Calculated properties

formula, space group, system, method, Sn isomer shift δ (vs. CaSnO3 or SnO2) [mm/s], nuclear quadrupole splitting of Sn [mm/s], V_zz at the Sn nucleus [×10²¹ V/m²], Sn quadrupolar asymmetry parameter η_Q
TlAuSnTe2, P2/c, 119Sn Mössbauer spectrum, r²SCAN+rVV10, 2.97, -1.09, 13.0, 0.28
tetragonal Sr2Ir4Ga3Sn intermetallic, "P-4m2, No. 115", 119Sn Mössbauer spectrum, DFT-r2SCAN, 1.64, 0.44, -5.31, 0.00
orthorhombic Sr2BiSnS5 (strontium bismuth tin sulfide), "Cmc21, No. 36", 119Sn Mössbauer spectrum, r²SCAN+rVV10, 2.34, 1.19, 12.5, 0.98
tetragonal Sc2Ga2Sn intermetallic, "P4/mbm, No. 127", 119Sn Mössbauer spectrum, DFT-r2SCAN, 1.68, 0.77, -9.26, 0.00